compound & system & functional & average lattice thermal conductivity at room temperature (BTE, r2SCAN) with the atomic mass of one element changed [W/(m K)] & largest principal value of the r2SCAN BTE lattice thermal conductivity tensor at room temperature with the mass of one element artificially altered [W/(m K)] & r2SCAN BTE phonon thermal conductivity κ_ph in the direction of poorest heat conduction at room temperature, with one element assigned a different mass [W/(m K)] & r2SCAN-BTE phonon thermal conductivity anisotropy factor (highest/lowest direction) at room temperature after changing the atomic mass of one element & isotopically pure average lattice thermal conductivity at room temperature (r2SCAN, BTE, one element's mass changed) [W/(m K)] & average frequency-normalised phonon broadening at room temperature from Boltzmann transport in r2SCAN with a modified mass for one element [%] \\
\hline
chalcopyrite As2BeSi & temperature: 300, mass of: Si, mass: 72.6 & Boltzmann equation in r2SCAN, with Si's mass set to 72.6 & 58.56 & 59.05 & 57.59 & 1.03 & 59.80 & 0.25 \\